Calculated properties

With r2SCAN+U, we obtain for ilmenite-type magnesium metasilicate a mass per unit volume of 3.81 g/cm^3 and an energy relative to competing phases of 109 meV atom⁻¹. When MgSiO3 (R-3) is measured, the density is 3.81 g/cm³ (ilmenite). With r2SCAN meta-GGA, we obtain for hexagonal Ca2LuN2 (space group P63/mmc) a computed E_gap of 0.00 eV.